tetragonal CuIr2W (space group P4/mmm) by PET-MAD-S 1.6 (machine-learned potential) -> volume of the conventional unit cell 56.15 Å³, number of atoms in the cell 4
trigonal SSe9Sn3Zr2 (space group P3m1) by PET-OMat-S+D3(BJ) (machine-learned potential) -> cell volume 373.6 Å³, number of atoms in the cell 15
orthorhombic Hg3S2Se (space group Imm2) by Stillinger-Weber (force field) -> conventional cell volume 313.0 Å³, number of atoms in the cell 12
Zr6N6TeS2 (space group P-31m) by PET-OMAD-S (machine-learned potential) -> volume of the conventional unit cell 225.1 Å³, number of formula units Z 1